* Ti6MoFe5 (Cmmm): r2SCAN mean Bader charge on titanium atoms 1.18 e, mean Bader charge on molybdenum atoms -1.14 e, mean Bader charge on iron atoms -1.19 e
* Ba5CaMg6 (Immm): r2SCAN mean Bader charge on barium atoms 0.89 e, mean Bader charge on calcium atoms 1.20 e, mean Bader charge on magnesium atoms -0.94 e
* CaMn4O8 (P-1): r²SCAN+U mean Bader charge on calcium atoms 1.66 e, mean Bader charge on manganese atoms 1.89 e, mean Bader charge on oxygen atoms -1.15 e
* Tm5Sb3 (Pnma): r²SCAN+rVV10 mean Bader charge on thulium atoms 1.22 e, mean Bader charge on antimony atoms -1.97 e
* Ca3TaNb2N6 (C2/m): r2SCAN mean Bader charge on calcium atoms 1.38 e, mean Bader charge on tantalum atoms 2.39 e, mean Bader charge on niobium atoms 2.11 e, mean Bader charge on nitrogen atoms -1.79 e
* TaV2Mo3 (P4/mmm): r2SCAN mean Bader charge on tantalum atoms 0.52 e, mean Bader charge on vanadium atoms 0.66 e, mean Bader charge on molybdenum atoms -0.61 e
* La2Pd2Ga3 (C2/m): r2SCAN mean Bader charge on lanthanum atoms 1.34 e, mean Bader charge on palladium atoms -1.00 e, mean Bader charge on gallium atoms -0.22 e
* Pd4Sb (P-1): r2SCAN mean Bader charge on palladium atoms -0.17 e, mean Bader charge on antimony atoms 0.70 e
* CsSrPSe4 (P21/m): r²SCAN+rVV10 mean Bader charge on cesium atoms 0.82 e, mean Bader charge on strontium atoms 1.53 e, mean Bader charge on phosphorus atoms 0.54 e, mean Bader charge on selenium atoms -0.72 e
* WCo10B3 (Fm-3m): r2SCAN mean Bader charge on tungsten atoms 0.83 e, mean Bader charge on cobalt atoms 0.06 e, mean Bader charge on boron atoms -0.46 e
* LaSiBi (Cmcm): r²SCAN+rVV10 mean Bader charge on lanthanum atoms 1.43 e, mean Bader charge on silicon atoms -0.73 e, mean Bader charge on bismuth atoms -0.70 e
* Mn2NiPd9 (P4/mmm): r2SCAN mean Bader charge on manganese atoms 0.97 e, mean Bader charge on nickel atoms 0.37 e, mean Bader charge on palladium atoms -0.26 e
* elpasolite Cs2NaEuF6: r2SCAN mean Bader charge on cesium atoms 0.91 e, mean Bader charge on sodium atoms 0.91 e, mean Bader charge on europium atoms 2.24 e, mean Bader charge on fluorine atoms -0.83 e
* CaIr2As2 (P4/nmm): r2SCAN mean Bader charge on calcium atoms 1.43 e, mean Bader charge on iridium atoms -0.70 e, mean Bader charge on arsenic atoms -0.01 e
* Ba2UF8 (I4/mmm): r²SCAN+U mean Bader charge on barium atoms 1.75 e, mean Bader charge on uranium atoms 2.89 e, mean Bader charge on fluorine atoms -0.80 e
* Ce2Ir4GeSi3 (P-4m2): r2SCAN mean Bader charge on cerium atoms 1.63 e, mean Bader charge on iridium atoms -1.59 e, mean Bader charge on germanium atoms 0.32 e, mean Bader charge on silicon atoms 0.93 e
* La2GaGe6 (C2/m): r2SCAN mean Bader charge on lanthanum atoms 1.44 e, mean Bader charge on gallium atoms 0.16 e, mean Bader charge on germanium atoms -0.51 e
* LaPdP (I41md): r2SCAN mean Bader charge on lanthanum atoms 1.65 e, mean Bader charge on palladium atoms -0.63 e, mean Bader charge on phosphorus atoms -1.02 e
* SrFe2Al10 (Cmcm): r2SCAN mean Bader charge on strontium atoms 1.21 e, mean Bader charge on iron atoms -2.48 e, mean Bader charge on aluminum atoms 0.38 e
* CsTiPS5 (P-1): r²SCAN+rVV10 mean Bader charge on cesium atoms 0.83 e, mean Bader charge on titanium atoms 1.86 e, mean Bader charge on phosphorus atoms 1.68 e, mean Bader charge on sulfur atoms -0.87 e
* Ni2MnV3(PO4)6 (P1): r²SCAN+U mean Bader charge on nickel atoms 1.46 e, mean Bader charge on manganese atoms 1.99 e, mean Bader charge on vanadium atoms 2.24 e, mean Bader charge on phosphorus atoms 3.90 e, mean Bader charge on oxygen atoms -1.46 e
* Sr2Cu3 (Cmcm): r2SCAN mean Bader charge on strontium atoms 1.27 e, mean Bader charge on copper atoms -0.85 e
* Cu2F3 (P-1): r²SCAN+U mean Bader charge on copper atoms 1.11 e, mean Bader charge on fluorine atoms -0.74 e
* Y2ZnGa (P4/mmm): r2SCAN mean Bader charge on yttrium atoms 1.47 e, mean Bader charge on zinc atoms -1.37 e, mean Bader charge on gallium atoms -1.56 e